Simulation summary

| Formula | Symmetry | Theory | Result |
|---|---|---|---|
| B3Li5Na4O9 | C2/c, no. 15 | r²SCAN | cell volume V 836.6 Å³; number of atoms in the cell 84 |
| Ce3InRb4S8 | R-3m, no. 166 | r²SCAN+rVV10 | cell volume V (hexagonal axes) 1369 Å³; number of atoms in the cell 48; volume per atom 28.53 Å³ |